First-principles data

Task: estimate the r2SCAN result for the (111) surface plane of half-Heusler TiIrSb in F-43m (Sb termination above Ir, from the bulk band edges).
Answer: surface IP 4.89 eV

Task: estimate the LDA result for the (010) surface plane of CsZnInP2 in C2/m (8.3 Å film).
Answer: surface IP 3.82 eV

Q: What does HSE06 give for the (001) surface plane of Li2SnS3 in C2/c (half a layer of Li termination above 3 S, from the bulk band edges)?
A: The surface IP is 5.06 eV.

Q: What does HSE06 give for the (110) surface plane of CuB2O4 (copper(II) metaborate) in I-42d (O termination above B, from the bulk band edges)?
A: The surface IP is 8.74 eV.

Q: What does r2SCAN give for the (110) surface plane of CaSn2O4 in Imma (half a layer of Sn termination above O, from the bulk band edges)?
A: The surface IP is 4.33 eV.

Task: estimate the r2SCAN result for the (10-11) surface plane of In6IrO12 in R-3 (InO2 termination above In, from the bulk band edges).
Answer: surface IP 6.42 eV

Q: What does HSE06 give for the (001) surface plane of Ca3MgTe4 in P4/mmm (CaTe termination above CaTe and MgTe, from the bulk band edges)?
A: The surface IP is 4.86 eV.

Task: estimate the r2SCAN+rVV10 result for the (110) surface plane of C6H12Cl2GeSe2 in Cmc21 (Cl termination above Cl, Ge, H, CH2, 2 H, H, C, CSe and H, from the bulk band edges).
Answer: surface IP 5.83 eV

Task: estimate the PBEsol result for the (11-20) surface plane of K3Cl2I in P-3m1 (11.4 Å film).
Answer: surface IP 5.26 eV

Q: What does HISS give for the (11-20) surface plane of CaCdPH in P63mc (8.4 Å film)?
A: The surface IP is 4.96 eV.

Task: estimate the HSE06 result for the (0001) surface plane of Gd2(C3H2O6)3·6H2O in R32 (3 H termination above 3 H and 3 O, from the bulk band edges).
Answer: surface IP 7.41 eV

Q: What does r2SCAN give for the (111) surface of KCa2LaF8 in P4/mmm?
A: The surface IP is 8.05 eV.

Task: estimate the HSE06 result for the (100) surface of ZnP2O6 in Cc (ending in O over O, half a plane of O and P, from the bulk band edges).
Answer: surface IP 11.59 eV

Task: estimate the r2SCAN+rVV10 result for the (0001) surface plane of NaAcS2 in R-3m.
Answer: surface IP 4.32 eV

Q: What does HSE06 give for the (10-11) surface plane of Sr4HfO6 in R-3c (Sr termination above O, from the bulk band edges)?
A: The surface IP is 5.07 eV.

Q: What does r2SCAN+U+rVV10 give for the (10-11) surface of CoBr2 in P-3m1 (ending in half a plane of Co over Br, from the bulk band edges)?
A: The surface IP is 7.53 eV.

Task: estimate the HSE06 result for the (001) surface of RuAl2 in Fddd (ending in RuAl2 over RuAl2, from the bulk band edges).
Answer: surface IP 4.12 eV

Q: What does r2SCAN+rVV10 give for the (010) surface of CsTmSiS4 in P212121 (ending in half a plane of S over S, from the bulk band edges) (remark: 4f levels left out)?
A: The surface IP is 6.21 eV.

Q: What does r2SCAN+U give for the (110) surface plane of TiVF6 in Fm-3m (2 F termination above TiVF2, from the bulk band edges)?
A: The surface IP is 5.43 eV.

Task: estimate the HSE06 result for the (111) surface plane of rock-salt chromium(III) nitride (half a layer of Cr termination above N, from the bulk band edges).
Answer: surface IP 4.10 eV

Q: What does r2SCAN give for the (111) surface plane of low-temperature monoclinic barium bismuth oxide in P21/c (2 O termination above 2 O and O, from the bulk band edges)?
A: The surface IP is 4.77 eV.

Q: What does r2SCAN give for the (121) surface plane of GdScS3 in Pnma (S termination above 2 S, S and S, from the bulk band edges)?
A: The surface IP is 6.32 eV.

Task: estimate the r2SCAN result for the (100) surface plane of TiTcO4 in I41md.
Answer: surface IP 6.07 eV

Q: What does r2SCAN give for the (010) surface plane of ordered Sn0.5Ge0.5O2 in Cmmm (O termination above SnGeO2, from the bulk band edges)?
A: The surface IP is 8.05 eV.